First-principles data

SrIrPdAl5 (Imm2, No. 44) by r2SCAN → unscreened plasma energy of the conduction electrons 4.77 eV, minimum unscreened plasma energy over polarizations 3.83 eV, energy of the lowest plasmon mode 14.91 eV, Q_LSP (−ε′/ε″) at 633 nm 0.69, opaque-surface solar absorptance α_sol 37 %, visible transmittance T_vis at a film thickness of 10 nm 35 %
K2AuAs (Cmcm, No. 63) by HSE06 → lowest Γ-point phonon frequency excluding acoustic modes (imaginary reported as negative) 44.81 cm-1